Computed values

ZrIrZnIn intermetallic [F-43m, cubic], +2% uniaxial strain along [110] / r²SCAN (remark: without LO-TO splitting) / highest phonon wavenumber at q = 0 (without LO–TO splitting): 201 cm-1
ordered InP0.5Sb0.5 [C2/m, monoclinic] / LDA (remark: without LO-TO splitting) / highest phonon wavenumber at q = 0 (without LO–TO splitting): 188 cm-1
Cs4CdNi3F12 (cesium cadmium nickel fluoride) [R-3m, rhombohedral] / r2SCAN+U (remark: without LO-TO splitting) / highest phonon wavenumber at q = 0 (without LO–TO splitting): 485 cm-1
HfNbCS [P-6m2, hexagonal] / PET-MAD-S 1.6 (machine-learned potential) (remark: without LO-TO splitting) / highest phonon wavenumber at q = 0 (without LO–TO splitting): 607 cm-1
HfSi5C6 [R3, rhombohedral], +1.5% biaxial strain in the (0001) plane / r²SCAN (remark: without LO-TO splitting) / highest phonon wavenumber at q = 0 (without LO–TO splitting): 862 cm-1
Ga2In2TeS3Se2 [P1] / HSE (remark: without LO-TO splitting) / highest phonon wavenumber at q = 0 (without LO–TO splitting): 387 cm-1
InGaAl2P2Sb2 [P2] / PET-OMat-S (machine-learned potential) (remark: without LO-TO splitting) / highest phonon wavenumber at q = 0 (without LO–TO splitting): 366 cm-1
Sr2Ta2O7 (strontium tantalum oxide) [C2/m, monoclinic] / GGA-PBEsol (remark: without LO-TO splitting) / highest phonon wavenumber at q = 0 (without LO–TO splitting): 877 cm-1
Cs4CaMg3F12 [R-3m] / r²SCAN (remark: without LO-TO splitting) / highest phonon wavenumber at q = 0 (without LO–TO splitting): 546 cm-1
BiPTe2S [P2/m, monoclinic] / LDA (remark: without LO-TO splitting) / highest phonon wavenumber at q = 0 (without LO–TO splitting): 272 cm-1
NbCoRuSi2 (niobium cobalt ruthenium silicide) [I-4m2, tetragonal], on the lattice of NbCoNiSi2 / PET-OMat-S (machine-learned potential) (remark: without LO-TO splitting) / highest phonon wavenumber at q = 0 (without LO–TO splitting): 572 cm-1
Ag6Si (silver silicide) [C2/m, monoclinic] / MACE-MPA-0 (machine-learned potential) (remark: without LO-TO splitting) / highest phonon wavenumber at q = 0 (without LO–TO splitting): 242 cm-1
BaCoRhO6 [P1] / r2SCAN+U (remark: without LO-TO splitting) / highest phonon wavenumber at q = 0 (without LO–TO splitting): 679 cm-1
γ-InSe [R3m] / r2SCAN+rVV10 (remark: without LO-TO splitting) / highest phonon wavenumber at q = 0 (without LO–TO splitting): 228 cm-1 [experiment: highest zone-centre phonon 225 cm⁻¹ (γ (3R), single crystal, A1 nonpolar mode, Raman scattering)]
Cs2SrMnBr6 (cesium strontium manganese bromide) [P-3m1, trigonal] / PET-OMat-S (machine-learned potential) (remark: without LO-TO splitting) / highest phonon wavenumber at q = 0 (without LO–TO splitting): 185 cm-1
Er6Cu16Al7 [Fm-3m] / r²SCAN (remark: without LO-TO splitting) / highest phonon wavenumber at q = 0 (without LO–TO splitting): 339 cm-1
BaCuCrSe3 (barium copper chromium selenide) [P2_1/m, monoclinic] / r²SCAN (remark: without LO-TO splitting) / highest phonon wavenumber at q = 0 (without LO–TO splitting): 253 cm-1
Ag4Sn intermetallic [I4/m, tetragonal] / PET-MAD-S 1.6 (machine-learned potential) (remark: without LO-TO splitting) / highest phonon wavenumber at q = 0 (without LO–TO splitting): 130 cm-1
MoOCl3 [P2_1/c, monoclinic] / r2SCAN+U+rVV10 (remark: without LO-TO splitting) / highest phonon wavenumber at q = 0 (without LO–TO splitting): 1049 cm-1
Ga7P2As2Sb3 [R3m, rhombohedral] / r²SCAN (remark: without LO-TO splitting) / highest phonon wavenumber at q = 0 (without LO–TO splitting): 355 cm-1
RbRhF6 (rubidium rhodium fluoride) [R-3m, rhombohedral] / r²SCAN (remark: without LO-TO splitting) / highest phonon wavenumber at q = 0 (without LO–TO splitting): 645 cm-1
In4BiTe3 (indium bismuth telluride) [I4/mmm, tetragonal] / GGA-PBEsol (remark: without LO-TO splitting) / highest phonon wavenumber at q = 0 (without LO–TO splitting): 119 cm-1
CdZn4Se2Te3 [R3m] / r²SCAN (remark: without LO-TO splitting) / highest phonon wavenumber at q = 0 (without LO–TO splitting): 228 cm-1
Bi4S3SeTe2 [R3m, rhombohedral] / PET-MAD-S 1.6+D3(BJ) (machine-learned potential) (remark: without LO-TO splitting) / highest phonon wavenumber at q = 0 (without LO–TO splitting): 246 cm-1